With PBEsol+DMFT, we obtain for Ag$_{2}$CoCu$_{2}$ (0 0 1) (No. 139) (9.0 Å slab) a Sommerfeld coefficient γ of 30.600 mJ/(mol K²). Calculations on SeTe$_{3}$TiV (No. 156) with PBEsol+DMFT yield a Sommerfeld coefficient γ of 24.366 mJ/(mol K²). Calculations on CrCuFeS$_{4}$ (No. 91) with r2SCAN meta-GGA yield an energy above the convex hull of 42 meV atom⁻¹, a crystal binding energy relative to isolated atoms of 4.08 eV per atom, a D(E$_{F}$) of 0.11 per eV per atom, a band value of the electronic specific heat coefficient of 1.82 mJ/(mol K²) and a density ρ of 4.33 g/cm^3. With PET-MAD, harmonic, at constant volume, on a structure that the potential relaxed and DFT didn't, we obtain for MoN$_{5}$Y$_{3}$ (No. 62) a lattice specific heat C$_{v}$ at 298 K (harmonic phonons, ML potential) of 174.6 J/(mol K). With r2SCAN meta-GGA, we obtain for CaF$_{4}$Pd (No. 140) a Cv (T = 50 K) of 21.6 J/(mol K), a Cv (T = 100 K) of 62.4 J/(mol K), a Cv (T = 200 K) of 109.2 J/(mol K), a Cv (T = 298 K) of 127.8 J/(mol K), a Cv (T = 600 K) of 143.4 J/(mol K) and a Cv (T = 1000 K) of 147.6 J/(mol K). Calculations on Ca2MnRhO6 (P21/m) with r²SCAN+U yield a vibrational entropy at 50 K of 6 J/(mol K), a vibrational entropy at 100 K of 34 J/(mol K), a vibrational entropy at 200 K of 112 J/(mol K), a vibrational entropy at 298 K of 183 J/(mol K), a vibrational entropy at 600 K of 336 J/(mol K) and a vibrational entropy at 1000 K of 458 J/(mol K). With r2SCAN meta-GGA, we obtain for laurionite-type lead hydroxide bromide (Pb(OH)Br) a Cv (T = 50 K) of 37.2 J/(mol K), a Cv (T = 100 K) of 53.6 J/(mol K), a Cv (T = 200 K) of 70.4 J/(mol K), a Cv (T = 298 K) of 78.8 J/(mol K), a Cv (T = 600 K) of 87.6 J/(mol K) and a Cv (T = 1000 K) of 91.2 J/(mol K). Calculations on MgY$_{2}$ (No. 123) with r2SCAN meta-GGA yield an energy above the convex hull of 17 meV atom⁻¹, a crystal binding energy relative to isolated atoms of 3.37 eV per atom, a D(E$_{F}$) of 1.05 per eV per atom, a band value of the electronic specific heat coefficient of 7.41 mJ/(mol K²) and a density ρ of 3.76 g/cm^3. Calculations on Sc4MgPdCu2 (R-3m) with r2SCAN meta-GGA yield an energy above the convex hull of 49 meV atom⁻¹, a crystal binding energy relative to isolated atoms of 4.05 eV per atom, a D(E$_{F}$) of 0.71 per eV per atom, a band value of the electronic specific heat coefficient of 13.44 mJ/(mol K²) and a density ρ of 4.89 g/cm^3. Calculations on AuBa$_{2}$P (No. 225) with r2SCAN meta-GGA yield a lowest q = 0 optical phonon frequency ν$_{opt}$ (minus sign if imaginary) of 63.96 cm^-1, an isotropically averaged linear thermal expansion coefficient (TEC) at 300 K of 17.26 ppm/K, a Grüneisen parameter at 300 K of 1.617, an isobaric heat capacity at 300 K of 100.28 J/(mol K) and an entropy at 298.15 K of 198.08 J/(mol K). When Sb (R-3m) is measured, the cohesive energy is 264.4 kJ/mol and the Sommerfeld coefficient is 0.112 mJ/(mol K²) (low-temperature calorimetry). When Sb (amorphous, IV explosive) is measured, the formation enthalpy is 2.54 kcal/mol, or 0.11 eV/atom (298 K). When Sb (hexagonal, R-3m) is measured, the density is 6.69 g/cm³ (293 K). With r²SCAN+rVV10, we obtain for elemental antimony (Sb) (No. 44) an energy above the convex hull of 143 meV atom⁻¹, a crystal binding energy relative to isolated atoms of 2.65 eV per atom, a D(E$_{F}$) of 0.19 per eV per atom, a band value of the electronic specific heat coefficient of 0.45 mJ/(mol K²), a density ρ of 5.98 g/cm^3 and a DFT+SOC formation energy of 0.144 eV per atom. With r2SCAN meta-GGA, we obtain for Nb$_{3}$Si$_{4}$Ti$_{2}$ (No. 14) an energy above the convex hull of 47 meV atom⁻¹, a crystal binding energy relative to isolated atoms of 6.00 eV per atom, a D(E$_{F}$) of 0.37 per eV per atom, a band value of the electronic specific heat coefficient of 7.92 mJ/(mol K²) and a density ρ of 5.71 g/cm^3. With r2SCAN meta-GGA, we obtain for Ca$_{2}$Ge$_{3}$Ni$_{4}$ (No. 64) an energy above the convex hull of 108 meV atom⁻¹, a crystal binding energy relative to isolated atoms of 4.23 eV per atom, a D(E$_{F}$) of 0.54 per eV per atom, a band value of the electronic specific heat coefficient of 11.52 mJ/(mol K²) and a density ρ of 6.37 g/cm^3. With r2SCAN meta-GGA, we obtain for Al$_{5}$CoCr (No. 123) an energy above the convex hull of 53 meV atom⁻¹, a crystal binding energy relative to isolated atoms of 3.99 eV per atom, a D(E$_{F}$) of 0.34 per eV per atom, a band value of the electronic specific heat coefficient of 5.60 mJ/(mol K²) and a density ρ of 3.94 g/cm^3. Calculations on AlNb$_{2}$Rh$_{5}$ (No. 55) with r2SCAN meta-GGA yield an energy above the convex hull of 0.0 meV atom⁻¹, a crystal binding energy relative to isolated atoms of 6.18 eV per atom, a D(E$_{F}$) of 0.18 per eV per atom, a band value of the electronic specific heat coefficient of 3.28 mJ/(mol K²) and a density ρ of 10.36 g/cm^3. Calculations on amorphous Ti72Ta21Lu7 oxide with r²SCAN+rVV10 (remark: a learned potential made the glass) yield a phonon entropy at 300 K of 2.18 k_B per atom and a zero point energy E$_{ZP}$ of 73.4 meV atom⁻¹. Calculations on FeIrMg (No. 63) with r²SCAN, harmonic, at constant volume yield a harmonic heat capacity C$_{V}$ at 298 K (r2SCAN) of 69.3 J/(mol K). With r2SCAN meta-GGA, we obtain for CaGaGeLa (No. 38) an energy above the convex hull of 52 meV atom⁻¹, a crystal binding energy relative to isolated atoms of 3.97 eV per atom, a D(E$_{F}$) of 0.38 per eV per atom, a band value of the electronic specific heat coefficient of 3.56 mJ/(mol K²) and a density ρ of 5.03 g/cm^3. With PBEsol+DMFT, we obtain for FeTa (No. 221) a Sommerfeld coefficient γ of 17.374 mJ/(mol K²). With PBEsol+DMFT, we obtain for silver nickel oxide (AgNiO2) (No. 15) a Sommerfeld coefficient γ of 25.012 mJ/(mol K²). Calculations on AlK$_{6}$Na$_{3}$Sb$_{4}$ (No. 194) with r²SCAN+rVV10 yield a Cv (T = 50 K) of 174 J/(mol K), a Cv (T = 100 K) of 277 J/(mol K), a Cv (T = 200 K) of 326 J/(mol K), a Cv (T = 298 K) of 339 J/(mol K), a Cv (T = 600 K) of 346 J/(mol K) and a Cv (T = 1000 K) of 349 J/(mol K). Calculations on CoNi$_{2}$ (No. 8) with r2SCAN meta-GGA yield an energy above the convex hull of 34 meV atom⁻¹, a crystal binding energy relative to isolated atoms of 4.66 eV per atom, a D(E$_{F}$) of 1.07 per eV per atom, a band value of the electronic specific heat coefficient of 7.56 mJ/(mol K²) and a density ρ of 9.23 g/cm^3. With r2SCAN meta-GGA, we obtain for AlAuCSc$_{2}$ (No. 123) an energy above the convex hull of 65 meV atom⁻¹, a crystal binding energy relative to isolated atoms of 5.21 eV per atom, a D(E$_{F}$) of 0.53 per eV per atom, a band value of the electronic specific heat coefficient of 6.30 mJ/(mol K²), a density ρ of 6.72 g/cm^3 and a DFT+SOC formation energy of -0.686 eV per atom. With r2SCAN meta-GGA, we obtain for Fe-doped Au$_{2}$Ga (Fe on 5/16 Au sites) (remark: it fails the test of stability) a relative formation volume of -4.77 %, a formation energy relative to the pure elements of -0.0388 eV/atom and an energy above the convex hull of competing phases of 0.11 eV/atom.